DFT results

formula & symmetry & method & remark & result & experiment \\
\hline
Ba3WO6 & P21/c & DFT (r2SCAN) & - & energy above the hull (EAH) 27 meV atom⁻¹; energy of cohesion 6.03 eV atom⁻¹; mass per unit volume 6.77 g cm⁻³; DFT+SOC formation energy -2.908 eV atom⁻¹ & - \\
RbAgZrSeS$_2$ & P2$_1$/m & r²SCAN+rVV10 & - & energy above the hull (EAH) 0.0 meV atom⁻¹; energy of cohesion 4.51 eV atom⁻¹; mass per unit volume 4.75 g cm⁻³ & - \\
PbCuF$_5$ & C2/c & DFT (r2SCAN) & - & energy above the hull (EAH) 55 meV atom⁻¹; energy of cohesion 3.64 eV atom⁻¹; mass per unit volume 5.65 g cm⁻³; DFT+SOC formation energy -1.997 eV atom⁻¹ & - \\
LiScHfO$_4$ & Imma & DFT (r2SCAN) & - & energy above the hull (EAH) 80 meV atom⁻¹; energy of cohesion 6.74 eV atom⁻¹; mass per unit volume 5.61 g cm⁻³; DFT+SOC formation energy -3.404 eV atom⁻¹ & - \\
BaZrSe$_2$S & P4/mmm & r²SCAN+rVV10 & - & energy above the hull (EAH) 75 meV atom⁻¹; energy of cohesion 5.29 eV atom⁻¹; mass per unit volume 5.04 g cm⁻³ & - \\
N$_3$S$_3$F$_3$ & R$\bar{3}$ & r²SCAN+rVV10 & - & energy above the hull (EAH) 392 meV atom⁻¹; energy of cohesion 3.31 eV atom⁻¹; mass per unit volume 2.42 g cm⁻³ & N3S3F3 (tetragonal, P-421c): density = 2.326 g/cm³ (293 K) \\
Cs$_4$SrNp$_3$O$_{12}$ & Im$\bar{3}$m & DFT (r2SCAN) & - & energy above the hull (EAH) 30 meV atom⁻¹; energy of cohesion 5.43 eV atom⁻¹; mass per unit volume 7.29 g cm⁻³; DFT+SOC formation energy -2.876 eV atom⁻¹ & - \\
Gd$_2$TiO$_5$ & P2$_1$/c & DFT (r2SCAN) & - & energy above the hull (EAH) 48 meV atom⁻¹; energy of cohesion 6.98 eV atom⁻¹; mass per unit volume 6.39 g cm⁻³ & - \\
BiCuO$_2$ & C2/m & DFT (r2SCAN) & - & energy above the hull (EAH) 100 meV atom⁻¹; energy of cohesion 3.88 eV atom⁻¹; mass per unit volume 7.35 g cm⁻³; DFT+SOC formation energy -0.806 eV atom⁻¹ & - \\
Cs$_3$VOF$_5$ & I4mm & r²SCAN+U & - & energy above the hull (EAH) 0.0 meV atom⁻¹; mass per unit volume 4.44 g cm⁻³ & - \\
NdMoO$_4$Br & P$\bar{1}$ & DFT (r2SCAN) & 4f levels left out & energy above the hull (EAH) 0.0 meV atom⁻¹; mass per unit volume 4.79 g cm⁻³ & - \\
SnS & P4/nmm & r²SCAN+rVV10 & - & energy above the hull (EAH) 62 meV atom⁻¹; energy of cohesion 3.73 eV atom⁻¹; mass per unit volume 4.90 g cm⁻³; DFT+SOC formation energy -0.449 eV atom⁻¹ & SnS (Pnma): cohesive energy = 682 kJ/mol (heats of formation), density = 5.08 g/cm³ (288 to 298 K); SnS (herzenbergite, Pnma): formation enthalpy = -24 kcal/mol \\
C$_6$H$_{12}$CaMnO$_{12}$ & C2/c & r²SCAN+U+rVV10 & - & energy above the hull (EAH) 71 meV atom⁻¹; mass per unit volume 2.11 g cm⁻³ & - \\
RbBi3O4I2 & Amm2 & DFT (r2SCAN) & - & energy above the hull (EAH) 41 meV atom⁻¹; energy of cohesion 3.44 eV atom⁻¹; mass per unit volume 7.15 g cm⁻³; DFT+SOC formation energy -1.164 eV atom⁻¹ & - \\
CsRbMgF4 & I4mm & DFT (r2SCAN) & - & energy above the hull (EAH) 9 meV atom⁻¹; energy of cohesion 4.30 eV atom⁻¹; mass per unit volume 4.34 g cm⁻³ & - \\
CsReO$_2$F$_4$ & P$\bar{4}$2$_1$m & r²SCAN+rVV10 & - & energy above the hull (EAH) 55 meV atom⁻¹; energy of cohesion 4.70 eV atom⁻¹; mass per unit volume 3.96 g cm⁻³; DFT+SOC formation energy -2.434 eV atom⁻¹ & - \\
Li2MoO4 & R-3 & DFT (r2SCAN) & - & energy above the hull (EAH) 0.0 meV atom⁻¹; energy of cohesion 5.20 eV atom⁻¹; mass per unit volume 3.07 g cm⁻³ & density = 3.03 g/cm³ (single crystal) \\
Cs$_2$FeBr$_4$ & P$\bar{1}$ & r²SCAN+U+rVV10 & - & energy above the hull (EAH) 22 meV atom⁻¹; mass per unit volume 4.06 g cm⁻³ & - \\
Sc$_2$InPuO$_8$ & Cmmm & r²SCAN+U & - & energy above the hull (EAH) 123 meV atom⁻¹; mass per unit volume 6.26 g cm⁻³ & - \\
Ba2Zn2P2O & C2/m & DFT (r2SCAN) & - & energy above the hull (EAH) 15 meV atom⁻¹; energy of cohesion 3.78 eV atom⁻¹; mass per unit volume 5.33 g cm⁻³ & - \\
Rb2KOBr & P4/mmm & r²SCAN+rVV10 & - & energy above the hull (EAH) 30 meV atom⁻¹; energy of cohesion 2.86 eV atom⁻¹; mass per unit volume 3.34 g cm⁻³ & - \\
Tl$_3$SrGa$_3$I$_8$ & R$\bar{3}$m & r²SCAN+rVV10 & - & energy above the hull (EAH) 90 meV atom⁻¹; energy of cohesion 2.75 eV atom⁻¹; mass per unit volume 5.27 g cm⁻³; DFT+SOC formation energy -0.728 eV atom⁻¹ & - \\
Sr4Y2Cu4Fe2O15 & Fmmm & r²SCAN+U & - & energy above the hull (EAH) 36 meV atom⁻¹; mass per unit volume 5.71 g cm⁻³ & - \\
C$_6$H$_6$N$_4$O$_4$ & Cc & r²SCAN+rVV10 & - & energy above the hull (EAH) 525 meV atom⁻¹; energy of cohesion 4.65 eV atom⁻¹; mass per unit volume 1.86 g cm⁻³ & - \\
BaAl$_2$Se$_4$ & I422 & r²SCAN+rVV10 & - & energy above the hull (EAH) 9 meV atom⁻¹; energy of cohesion 4.44 eV atom⁻¹; mass per unit volume 4.22 g cm⁻³ & BaAl2Se4 (P4/nnc): density = 4.18 g/cm³ (directly measured density) \\
TiNbO$_4$ & P2$_1$/c & r²SCAN+U & - & energy above the hull (EAH) 6 meV atom⁻¹; mass per unit volume 4.96 g cm⁻³ & - \\
Fr$_3$BiO$_4$ & P$\bar{1}$ & r²SCAN+rVV10 & - & energy above the hull (EAH) 0.0 meV atom⁻¹; mass per unit volume 7.82 g cm⁻³; DFT+SOC formation energy -1.356 eV atom⁻¹ & - \\
K$_2$SrHgCl$_6$ & R3 & r²SCAN+rVV10 & - & energy above the hull (EAH) 64 meV atom⁻¹; energy of cohesion 3.25 eV atom⁻¹; mass per unit volume 3.21 g cm⁻³; DFT+SOC formation energy -2.004 eV atom⁻¹ & - \\
CsPbVSe$_4$ & P2$_1$/m & r²SCAN+rVV10 & - & energy above the hull (EAH) 9 meV atom⁻¹; energy of cohesion 3.74 eV atom⁻¹; mass per unit volume 5.25 g cm⁻³; DFT+SOC formation energy -0.900 eV atom⁻¹ & - \\
Cr6(P3O10)(P2O7)2 & P21/m & r²SCAN+U & - & energy above the hull (EAH) 54 meV atom⁻¹; mass per unit volume 3.44 g cm⁻³ & - \\
Pb$_5$Zr$_2$Ti$_3$O$_{15}$ & Pmm2 & DFT (r2SCAN) & - & energy above the hull (EAH) 27 meV atom⁻¹; energy of cohesion 5.88 eV atom⁻¹; mass per unit volume 7.76 g cm⁻³; DFT+SOC formation energy -2.533 eV atom⁻¹ & - \\
VP$_3$O$_9$ & P2$_1$2$_1$2$_1$ & r²SCAN+U & - & energy above the hull (EAH) 9 meV atom⁻¹; mass per unit volume 3.12 g cm⁻³ & - \\